First-principles data

Q: What does r2SCAN with HSE06 band edges give for the $\mathrm{F_{O}}$ defect in monoclinic C2 Cs2 O4 (space group P2$_1$/c) (atomic position 4e: 0.5, 0.15, 0.77) (remark: further charges may be stable)?
A: The zero-phonon energy for electron capture at a centre of charge +1 is 3.28 eV, the lattice relaxation energy for electron capture by the +1 charge state is 1.98 eV, the vertical emission energy for radiative electron capture by the +1 state is 1.30 eV and the emission linewidth at 300 K for electron capture by the +1 charge state is 1.05 eV.

Task: estimate the r2SCAN+rVV10 with HSE06 band edges result for the $\mathrm{La_{Sr}}$ defect in monoclinic O3 Se1 Sr1 (space group P2$_1$/c).
Answer: ZPL for capture of a valence-band hole (initial charge state -3) 3.75 eV, reorganization energy for hole capture by the q = -3 defect 1.40 eV, mean phonon energy ħω for hole capture at q = -3 23 meV, classical NMP hole-capture barrier (initial charge state -3) 0.98 eV, E$_{em}$ (radiative h⁺ capture, initial charge -3) 2.35 eV and free-to-bound emission linewidth at 300 K (hole capture in charge state -3) 0.66 eV

Task: estimate the r2SCAN with HSE06 band edges result for Si vacancy in BaSi4O9 (space group P-6c2) (site 6k at 0.45 0.03 0.25).
Answer: zero-phonon energy for electron capture at a centre of charge -1 3.16 eV, lattice relaxation energy for electron capture by the -1 charge state 1.94 eV, avg. phonon energy (e⁻ capture at q = -1) 91 meV, lower bound on the Huang–Rhys factor S for electron capture in charge state -1 21.3, classical nonradiative multiphonon (NMP) barrier for electron capture in charge state -1 0.19 eV and vertical emission energy for radiative electron capture by the -1 state 1.21 eV

Q: What does r2SCAN with HSE06 band edges give for the $\mathrm{V_{Ga}}$ defect in tetragonal Ga2 Ge1 N4 Zn1 (space group I$\bar{4}$2m)?
A: The ZPL for capture of a valence-band hole (initial charge state -1) is 1.55 eV, the reorganization energy for hole capture by the q = -1 defect is 0.30 eV, the mean phonon energy ħω for hole capture at q = -1 is 60 meV, the lower limit of the Huang-Rhys parameter for hole capture at q = -1 is 5.0, the classical NMP hole-capture barrier (initial charge state -1) is 1.31 eV and the E$_{em}$ (radiative h⁺ capture, initial charge -1) is 1.25 eV.

Q: What does r2SCAN with HSE06 band edges give for the $\mathrm{V_{Si}}$ defect in orthorhombic Ba1 N2 O2 Si2 (space group Pbcn)?
A: The zero-phonon energy for electron capture at a centre of charge +1 is 2.69 eV, the lattice relaxation energy for electron capture by the +1 charge state is 1.73 eV, the avg. phonon energy (e⁻ capture at q = +1) is 82 meV, the lower bound on the Huang–Rhys factor S for electron capture in charge state +1 is 21.1, the classical nonradiative multiphonon (NMP) barrier for electron capture in charge state +1 is 0.13 eV and the vertical emission energy for radiative electron capture by the +1 state is 0.96 eV.

Q: What does r2SCAN+rVV10 with HSE06 band edges give for the $\mathrm{Br_{i}}$ defect in monoclinic NaBr·2H$_2$O (space group P2$_1$/c)?
A: The zero-phonon energy for electron capture at a centre of charge 0 is 3.64 eV, the avg. phonon energy (e⁻ capture at q = 0) is 68 meV and the emission linewidth at 300 K for electron capture by the 0 charge state is 0.82 eV.

Task: estimate the r2SCAN+rVV10 with HSE06 band edges result for F on S's site in Ge2SiS4 (space group P21/c) (site 4e at 0.25 0.54 0.41) (remark: further charges may be stable).
Answer: ZPL for capture of a valence-band hole (initial charge state -1) 2.00 eV, reorganization energy for hole capture by the q = -1 defect 0.80 eV, E$_{em}$ (radiative h⁺ capture, initial charge -1) 1.19 eV and free-to-bound emission linewidth at 300 K (hole capture in charge state -1) 0.49 eV

Task: estimate the r2SCAN with HSE06 band edges result for Co on Zn's site in Ba2ZnMoO6 (space group Fm-3m) (remark: further charges may be stable).
Answer: zero-phonon energy for electron capture at a centre of charge +2 1.92 eV, lattice relaxation energy for electron capture by the +2 charge state 0.75 eV, avg. phonon energy (e⁻ capture at q = +2) 76 meV, lower bound on the Huang–Rhys factor S for electron capture in charge state +2 9.8 and vertical emission energy for radiative electron capture by the +2 state 1.17 eV

Q: What does r2SCAN with HSE06 band edges give for the $\mathrm{V_{Ba}}$ defect in triclinic Ba2 O9 P2 Te1 (space group P$\bar{1}$) (on the 2i (0.37, 0.81, 0.42) site)?
A: The zero-phonon energy for electron capture at a centre of charge -1 is 3.15 eV, the lattice relaxation energy for electron capture by the -1 charge state is 1.39 eV, the avg. phonon energy (e⁻ capture at q = -1) is 70 meV, the lower bound on the Huang–Rhys factor S for electron capture in charge state -1 is 19.9, the classical nonradiative multiphonon (NMP) barrier for electron capture in charge state -1 is 0.56 eV and the vertical emission energy for radiative electron capture by the -1 state is 1.77 eV.

Task: estimate the r2SCAN with HSE06 band edges result for a substitutional vanadium impurity at the Ta site in ferroelectric SrBi$_2$Ta$_2$O$_9$ (remark: further charges may be stable).
Answer: ZPL for capture of a valence-band hole (initial charge state -1) 2.39 eV, reorganization energy for hole capture by the q = -1 defect 0.87 eV, mean phonon energy ħω for hole capture at q = -1 80 meV, lower limit of the Huang-Rhys parameter for hole capture at q = -1 10.9, classical NMP hole-capture barrier (initial charge state -1) 0.66 eV and E$_{em}$ (radiative h⁺ capture, initial charge -1) 1.52 eV

Q: What does r2SCAN with HSE06 band edges give for the $\mathrm{B_{O}}$ defect in cubic Dy$_2$O$_3$ (remark: further charges may be stable)?
A: The ZPL for capture of a valence-band hole (initial charge state +2) is 3.46 eV, the reorganization energy for hole capture by the q = +2 defect is 0.92 eV, the mean phonon energy ħω for hole capture at q = +2 is 50 meV, the lower limit of the Huang-Rhys parameter for hole capture at q = +2 is 18.3, the classical NMP hole-capture barrier (initial charge state +2) is 1.76 eV and the E$_{em}$ (radiative h⁺ capture, initial charge +2) is 2.54 eV.

Q: What does r2SCAN+rVV10 with HSE06 band edges give for the $\mathrm{Zn_{Se}}$ defect in monoclinic ordered Mg$_{0.5}$Zn$_{0.5}$Se (space group Cm) (2a site at (0.93, 0, 0.32)) (remark: further charges may be stable)?
A: The ZPL for capture of a valence-band hole (initial charge state 0) is 1.61 eV, the reorganization energy for hole capture by the q = 0 defect is 0.82 eV, the mean phonon energy ħω for hole capture at q = 0 is 16 meV, the lower limit of the Huang-Rhys parameter for hole capture at q = 0 is 50.4, the classical NMP hole-capture barrier (initial charge state 0) is 0.19 eV and the E$_{em}$ (radiative h⁺ capture, initial charge 0) is 0.79 eV.

Task: estimate the r2SCAN+rVV10 with HSE06 band edges result for the $\mathrm{V_{Mg}}$ defect in monoclinic Mg3 S1 Se2 (space group Cc) (4a site at (0.02, 0.42, 0.01)) (remark: further charges may be stable).
Answer: zero-phonon energy for electron capture at a centre of charge -1 1.47 eV, lattice relaxation energy for electron capture by the -1 charge state 0.57 eV, avg. phonon energy (e⁻ capture at q = -1) 31 meV, lower bound on the Huang–Rhys factor S for electron capture in charge state -1 18.3, classical nonradiative multiphonon (NMP) barrier for electron capture in charge state -1 0.35 eV and vertical emission energy for radiative electron capture by the -1 state 0.90 eV

Q: What does r2SCAN with HSE06 band edges give for the $\mathrm{V_{Ti}}$ defect in monoclinic Ag2 O9 Ti4 (space group C2/m) (on the 4i (0.3, 0, 0.61) site)?
A: The zero-phonon energy for electron capture at a centre of charge -3 is 1.75 eV, the lattice relaxation energy for electron capture by the -3 charge state is 0.64 eV, the avg. phonon energy (e⁻ capture at q = -3) is 67 meV, the lower bound on the Huang–Rhys factor S for electron capture in charge state -3 is 9.5, the classical nonradiative multiphonon (NMP) barrier for electron capture in charge state -3 is 0.49 eV and the vertical emission energy for radiative electron capture by the -3 state is 1.11 eV.

Q: What does r2SCAN with HSE06 band edges give for the $\mathrm{Te_{Li}}$ defect in orthorhombic Li1 O5 Te1 V1 (space group P2$_1$2$_1$2$_1$)?
A: The ZPL for capture of a valence-band hole (initial charge state +2) is 2.15 eV, the reorganization energy for hole capture by the q = +2 defect is 0.85 eV, the mean phonon energy ħω for hole capture at q = +2 is 79 meV, the lower limit of the Huang-Rhys parameter for hole capture at q = +2 is 10.7, the classical NMP hole-capture barrier (initial charge state +2) is 0.50 eV and the E$_{em}$ (radiative h⁺ capture, initial charge +2) is 1.30 eV.

Q: What does HSE06 hybrid DFT give for V on Zn's site in wurtzite ZnO (space group P63mc) (remark: further charges may be stable)?
A: The ZPL for capture of a valence-band hole (initial charge state +1) is 1.34 eV, the reorganization energy for hole capture by the q = +1 defect is 1.00 eV, the mean phonon energy ħω for hole capture at q = +1 is 74 meV, the lower limit of the Huang-Rhys parameter for hole capture at q = +1 is 13.5 and the classical NMP hole-capture barrier (initial charge state +1) is 0.03 eV.

Q: What does r2SCAN with HSE06 band edges give for the $\mathrm{O_{F}}$ defect in rhombohedral F6 Rh1 Sc1 (space group R$\bar{3}$)?
A: The ZPL for capture of a valence-band hole (initial charge state -1) is 2.69 eV.

Q: What does r2SCAN+rVV10 with HSE06 band edges give for the $\mathrm{V_{Te}}$ defect in trigonal I7 Nb3 Te1 (space group P3m1)?
A: The zero-phonon energy for electron capture at a centre of charge +1 is 0.81 eV, the lattice relaxation energy for electron capture by the +1 charge state is 0.20 eV, the avg. phonon energy (e⁻ capture at q = +1) is 22 meV, the lower bound on the Huang–Rhys factor S for electron capture in charge state +1 is 8.9, the classical nonradiative multiphonon (NMP) barrier for electron capture in charge state +1 is 0.47 eV and the vertical emission energy for radiative electron capture by the +1 state is 0.61 eV.

Task: estimate the r2SCAN+rVV10 with HSE06 band edges result for the $\mathrm{Sn_{Sb}}$ defect in orthorhombic ordered Sb$_2$Se$_{1.5}$S$_{1.5}$ (space group Pmc2$_1$) (2b site (0.5, 0.42, 0.94)) (remark: further charges may be stable).
Answer: zero-phonon energy for electron capture at a centre of charge 0 1.02 eV, lattice relaxation energy for electron capture by the 0 charge state 0.29 eV, avg. phonon energy (e⁻ capture at q = 0) 26 meV, lower bound on the Huang–Rhys factor S for electron capture in charge state 0 11.0, classical nonradiative multiphonon (NMP) barrier for electron capture in charge state 0 0.47 eV and vertical emission energy for radiative electron capture by the 0 state 0.74 eV

Task: estimate the r2SCAN with HSE06 band edges result for the $\mathrm{F_{O}}$ defect in monoclinic Br1 H1 K2 O1 (space group P2$_1$/m).
Answer: ZPL for capture of a valence-band hole (initial charge state -1) 3.47 eV, reorganization energy for hole capture by the q = -1 defect 1.64 eV, mean phonon energy ħω for hole capture at q = -1 22 meV, lower limit of the Huang-Rhys parameter for hole capture at q = -1 74.4, classical NMP hole-capture barrier (initial charge state -1) 0.51 eV and E$_{em}$ (radiative h⁺ capture, initial charge -1) 1.83 eV

Task: estimate the r2SCAN with HSE06 band edges result for Mg on In's site in InAlO3 (space group P63/mmc) (remark: further charges may be stable).
Answer: zero-phonon energy for electron capture at a centre of charge 0 2.98 eV, lattice relaxation energy for electron capture by the 0 charge state 1.08 eV, avg. phonon energy (e⁻ capture at q = 0) 69 meV, lower bound on the Huang–Rhys factor S for electron capture in charge state 0 15.8, classical nonradiative multiphonon (NMP) barrier for electron capture in charge state 0 0.83 eV and vertical emission energy for radiative electron capture by the 0 state 1.89 eV

Q: What does r2SCAN with HSE06 band edges give for the $\mathrm{F_{Si}}$ defect in diamond cubic Si (space group Fd$\bar{3}$m)?
A: The ZPL for capture of a valence-band hole (initial charge state 0) is 0.58 eV, the reorganization energy for hole capture by the q = 0 defect is 0.14 eV, the mean phonon energy ħω for hole capture at q = 0 is 35 meV, the lower limit of the Huang-Rhys parameter for hole capture at q = 0 is 4.0, the classical NMP hole-capture barrier (initial charge state 0) is 0.35 eV and the E$_{em}$ (radiative h⁺ capture, initial charge 0) is 0.44 eV.

Task: estimate the r2SCAN with HSE06 band edges result for the $\mathrm{N_{Si}}$ defect in chalcopyrite BeSiN$_2$.
Answer: ZPL for capture of a valence-band hole (initial charge state 0) 2.91 eV, reorganization energy for hole capture by the q = 0 defect 1.08 eV, mean phonon energy ħω for hole capture at q = 0 62 meV, lower limit of the Huang-Rhys parameter for hole capture at q = 0 17.6, classical NMP hole-capture barrier (initial charge state 0) 0.78 eV and E$_{em}$ (radiative h⁺ capture, initial charge 0) 1.83 eV

Task: estimate the r2SCAN with HSE06 band edges result for N on Zn's site in Zn4P6ON12 (space group I-43m).
Answer: zero-phonon energy for electron capture at a centre of charge 0 2.61 eV, lattice relaxation energy for electron capture by the 0 charge state 1.44 eV, vertical emission energy for radiative electron capture by the 0 state 1.18 eV and emission linewidth at 300 K for electron capture by the 0 charge state 0.75 eV